Simulation summary

| compound | symmetry | system | theory | result |
|---|---|---|---|---|
| Zr8C3N2 | C2/m | N 1s XPS peak | HSE06 | binding energy below the Fermi energy 396.73 eV |
| CO (carbon monoxide) | Pnma | (310) slab | r2SCAN+rVV10 | surface energy 0.05 J/m2 |
| Sr3BiMnO6 | P21/c | - | r2SCAN+U | net spin moment 0.00 Bohr magnetons per atom |
| Sm4InS2 | Cmcm | - | r2SCAN+rVV10 | ρ_calc 6.94 g/cm3; decomposition energy ΔE_d (compound minus competing phases) 4 meV per atom; electronic density of states at the Fermi level N(E_F) 0.57 per eV per atom |